Within r2SCAN+rVV10, ordered Hf₀.₇₅Zr₀.₂₅Se₀.₇₅Te₁.₂₅ (P3m1, #156) is found to have an electronic DOS in a window of about ±0.4 eV centered on the Fermi energy of 0.195 states/eV per atom.

Ti₂NbC₂Si (P6₃mc, #186) was studied in N12, where its electronic DOS in a window of about ±0.4 eV centered on the Fermi energy equals 0.308 states/eV per atom.